First-principles data

1. Zr<sub>3</sub>NbRu<sub>4</sub> (space group Pmmm): r2SCAN number of electrons in occupied 4d states per Zr atom 2.9, mean energy of the filled zirconium 4d states measured from the Fermi level -3.23 eV, number of electrons in occupied 4d states per Nb atom 4.0, mean energy of the filled niobium 4d states measured from the Fermi level -3.36 eV, number of electrons in occupied 4d states per Ru atom 7.3, mean energy of the filled ruthenium 4d states measured from the Fermi level -3.15 eV
2. Lu<sub>5</sub>In<sub>3</sub> (space group P6<sub>3</sub>/mcm): r2SCAN number of electrons in occupied 5d states per Lu atom 2.0, mean energy of the filled lutetium 5d states measured from the Fermi level -1.53 eV, number of electrons in occupied 4f states per Lu atom 14, mean energy of the filled lutetium 4f states measured from the Fermi level -5.13 eV, number of electrons in occupied 5s states per In atom 1.1, mean energy of the filled indium 5s states measured from the Fermi level -5.58 eV
3. C<sub>17</sub>H<sub>16</sub>Cl<sub>3</sub>N<sub>3</sub>O (space group P-1): r²SCAN+rVV10 number of electrons in occupied 2p states per C atom 2.8, VBM-referenced center of mass of the occupied C 2p partial DOS -5.34 eV, number of electrons in occupied 1s states per H atom 0.7, VBM-referenced center of mass of the occupied H 1s partial DOS -6.17 eV, number of electrons in occupied 2p states per O atom 4.6, VBM-referenced center of mass of the occupied O 2p partial DOS -3.15 eV
4. AgCuPSe<sub>4</sub> (space group I-4): r²SCAN+rVV10 number of electrons in occupied 4d states per Ag atom 9.8, mean energy of the filled silver 4d states measured from the Fermi level -3.70 eV, number of electrons in occupied 3d states per Cu atom 9.6, mean energy of the filled copper 3d states measured from the Fermi level -2.27 eV, number of electrons in occupied 3p states per P atom 3.0, number of electrons in occupied 4p states per Se atom 4.5